Simulation summary

Within r2SCAN+rVV10, ordered SrBr$_{1.5}$Cl$_{0.5}$ (space group #12) is found to have a first-neighbor distance r(Sr–Cl) of 2.95 Å and a first-neighbor distance r(Sr–Br) of 3.05 Å.
strontium manganese tin oxide (Sr$_2$MnSn$_2$O$_8$) (space group #12) was studied in r2SCAN+U, where its first-neighbor distance r(Mn–O) equals 1.92 Å, its first-neighbor distance r(Sn–O) equals 2.04 Å and its first-neighbor distance r(Sr–O) equals 2.44 Å.
Ti2Au8Zn (space group C2/m) was studied in DFT-r2SCAN, where its first-neighbor distance r(Au–Zn) equals 2.61 Å, its first-neighbor distance r(Ti–Au) equals 2.71 Å and its shortest Au–Au bond length equals 2.78 Å.
Within DFT-r2SCAN, Rb3Dy2HoO6 (space group C2/m) is found to have a first-neighbor distance r(Ho–O) of 2.30 Å, a first-neighbor distance r(Dy–O) of 2.31 Å and a first-neighbor distance r(Rb–O) of 2.91 Å.
V$_3$W$_2$Mo intermetallic (space group #65) was studied in DFT-r2SCAN, where its first-neighbor distance r(V–Mo) equals 2.61 Å and its first-neighbor distance r(V–W) equals 2.62 Å.
Within DFT-r2SCAN, nickel platinum germanide (NiPt$_3$Ge$_4$) (space group #6) is found to have a first-neighbor distance r(Ni–Ge) of 2.41 Å and a first-neighbor distance r(Pt–Ge) of 2.41 Å.
Br$_4$I$_2$Rb$_2$Re (space group #87) was studied in r2SCAN+rVV10, where its first-neighbor distance r(Re–Br) equals 2.52 Å, its first-neighbor distance r(Re–I) equals 2.74 Å and its first-neighbor distance r(Rb–Br) equals 3.63 Å.
C₆H₁₆F₂N₂O₆SU (space group #2) was studied in r2SCAN+rVV10, where its first-neighbor distance r(N–H) equals 1.02 Å, its first-neighbor distance r(H–C) equals 1.09 Å, its first-neighbor distance r(O–S) equals 1.45 Å, its first-neighbor distance r(U–O) equals 1.78 Å and its first-neighbor distance r(H–F) equals 1.79 Å.